DFT results

r2SCAN meta-GGA gives FeGa2Se2S2 (C2) a hole mass (at 2° from c) of 2.1 m_e, a hole mass (at 2° from the normal to the bc plane) of 30 m_e and a hole mass (along b) of 43 m_e. r2SCAN meta-GGA predicts that ZrZnSi (Pnma) has a reflectance (450 nm) of 47 %, a reflectance (550 nm) of 51 %, a reflectance (633 nm) of 53 % and a reflectance (650 nm) of 53 %. r2SCAN+U predicts that perovskite ErCrO3 has a mean spins with what they induce (Cr) of 3 μB. r2SCAN+rVV10 predicts that ScHS (P-6m2) has a density of 3.50 g/cm³, an energy above competing phases of -77 meV/atom and a cohesive energy of 4.82 eV/atom. SevenNet-0 (machine-learned potential) gives HfGeO4 (Pc) a lowest optical phonon at the zone centre (negative if imaginary) of 102.2 cm⁻¹. r2SCAN shifted to the HSE06 gap predicts that Rb5Nb3OF18 (I4cm) has a refractive index at 589 nm (across c) of 1.52 and a refractive index at 589 nm (along c) of 1.56. r2SCAN meta-GGA predicts that LaAg4Ga8 (I4/mmm) has a colour CIELAB (L*) of 87, a colour CIELAB (a*) of 1, a colour CIELAB (b*) of 2 and a colour CIELAB (C*) of 2. r2SCAN with HSE06 band edges gives a Sn monovacancy (V(Sn)) in ordered Sn0.5Ge0.5O2 (I4_1md) a zero phonon line (electron capture at charge +1) of 1.69 eV, a relaxation energy (electron capture at charge +1) of 0.69 eV, a mean phonon energy (electron capture at charge +1) of 73 meV, a lower bound on the Huang Rhys factor (electron capture at charge +1) of 9.4, a classical barrier to nonradiative capture (electron capture at charge +1) of 0.36 eV and an emission peak if radiative (electron capture at charge +1) of 1.00 eV. r2SCAN meta-GGA predicts that alpha-HC(NH2)2SnI3 (Amm2) (remark: signs depend on the cell's orientation) has a second-harmonic coefficient (d31) of 66.6 pm/V, a second-harmonic coefficient (d32) of 55.4 pm/V and a second-harmonic coefficient (d33) of 34.3 pm/V. r2SCAN shifted to the HSE06 gap predicts that Rb3SrCd2F9 (P-3m1) has an onset of direct absorption at 1 per μm of 6.96 eV, a calculated onset above band gap of 0.79 eV, an onset of direct absorption at 10 per μm of 7.72 eV, a direct absorption at 589 nm of 0.00 per μm and an efficiency of an ideal solar cell 0.5 μm thick by direct absorption of 0.0 %. r2SCAN meta-GGA gives CaGa3 (P6_3/mmc) a volume of 20.6 Å³ per atom. r2SCAN meta-GGA predicts that Mg3Rh2Cu (P4/mmm) has an interband ε2 (0.5 eV) of 44, an interband ε2 (0.75 eV) of 40, an interband ε2 (1 eV) of 47, an interband ε2 (1.25 eV) of 32, an interband ε2 (1.5 eV) of 23 and an interband ε2 (2 eV) of 16.